Computed values

Fe1 La1 O6 Sr1 V1 in P1 by r2SCAN+U => bandgap pressure coefficient α_P -11.8 meV/GPa, computed derivative of the band gap with respect to ln V 2.07 eV, computed V(∂E_g^dir/∂V) 1.96 eV, log-log slope of magnetic moment versus volume 0.15, bulk modulus under hydrostatic loading 175 GPa
Hf1 K2 Sc2 Te6 in C2/m by r2SCAN+rVV10 => E_above_hull 7 meV per atom, E_coh 4.25 eV per atom, density ρ 4.96 g/cm³, heat of formation with spin-orbit effects included -1.333 eV per atom
barium aluminum tantalate (Ba₂AlTaO₆) in R-3m by DFT (r2SCAN) => root mean square atomic displacement (Ba, ∥ c, 298 K) 0.085 Å, u_rms of Ba perpendicular to c at 298 K 0.075 Å, root mean square atomic displacement (Al, ∥ c, 298 K) 0.061 Å, u_rms of Al perpendicular to c at 298 K 0.068 Å, root mean square atomic displacement (Ta, ∥ c, 298 K) 0.053 Å, u_rms of Ta perpendicular to c at 298 K 0.058 Å
stack of two CrTe₂ monolayers by r2SCAN+rVV10 => interlayer normal stiffness 88.4 GPa/nm, tangential stiffness 22.0 GPa/nm, vertical gap between the layers' outermost atomic centres 2.998 Å
BeMgCd2Te2Se2 in Cmm2 by AM05 => computed VBM–CBM gap 1.18 eV
Ca3GeS4 in Pmm2 by DFT (r2SCAN) => refractive index n_a (E ∥ a) 2.788, index of refraction for b-polarized light 2.437, n (E ∥ c) 2.557
trigonal GST147, +2.4% strain applied along the [1-100] axis by DFT-LDA => computed VBM–CBM gap 0.00 eV [lab value: GeSb4Te7 (amorphous): optical gap = 0.5 eV (film, optical transmission)]
BiInTe3 in P21/m by HSE06 + spin-orbit coupling => 300 K undoped thermopower along the axis of third-highest σ -142 uV/K, 600 K undoped thermopower along the axis of third-highest σ -149 uV/K, 900 K undoped thermopower along the axis of third-highest σ -115 uV/K
CmHI2 in R3m by r2SCAN+rVV10 shifted to the HSE06 gap => photon energy at which the direct absorption coefficient reaches 1 μm⁻¹ 3.90 eV, computed absorption onset energy minus bandgap 0.18 eV, photon energy at which the direct absorption coefficient reaches 10 μm⁻¹ 4.36 eV, direct contribution to the absorption coefficient at 589 nm 0.00 per μm, ideal solar cell efficiency for a 0.5 μm thick absorber with direct absorption only 0.1 %
YCu2Al3 in P6/mmm, +4.5% shear strain between [0001] and [11-20] by DFT-LDA => density of states N(E) averaged over approximately E_F ± 0.2 eV 0.260 states/eV per atom, strain energy per atom 9.308 meV per atom, shear stress 4.197 GPa
Ca4 Nb2 O9 in P2₁/c, hole transport by HSE06 + spin-orbit coupling (remark: The holes are so heavy that they may hop rather than move in bands, which the calculation assumes) => thermoelectric power at 900 K and a carrier density of 1e+18 cm⁻³ 855 uV/K, thermoelectric power at 900 K and a carrier density of 1e+19 cm⁻³ 657 uV/K, thermoelectric power at 900 K and a carrier density of 1e+20 cm⁻³ 459 uV/K, thermoelectric power at 900 K and a carrier density of 1e+21 cm⁻³ 262 uV/K
Ag1 Cd1 Cl4 Cu1 in Imma by DFT (r2SCAN) => VB1–VB2 splitting 0.00 eV
VMn4Ga3 in P4/mmm by DFT (r2SCAN) => net magnetization 1.43 μB per atom
TlScSe2 in R-3m, holes by r2SCAN + spin-orbit coupling (remark: The undoped crystal's own electrons and holes change the coefficient by 10 μV/K or more up to 10¹⁸ per cm³ at 900 K, and the second set's often at heavier doping and lower temperature too. Those values hang on the gap, and on giving electrons and holes the same relaxation time. r2SCAN usually makes a gap too narrow. HSE06 gives these bands a gap of 0.88 eV) => maximum PF/τ at 300 K 2.7 ×10¹⁰ W/(m K² s), maximum PF/τ at 600 K 7.2 ×10¹⁰ W/(m K² s), maximum PF/τ at 900 K 13 ×10¹⁰ W/(m K² s)
half-Heusler TaIrSn, 119Sn Mössbauer spectroscopy by DFT (r2SCAN) => Sn isomer shift δ (vs. CaSnO₃ or SnO₂) 1.30 mm/s, Sn Mössbauer ΔE_Q 0.00 mm/s
H2 O2 S1 Se1 Y2 in Pm by r2SCAN+D3(BJ)-ATM => computed VBM–CBM gap 3.02 eV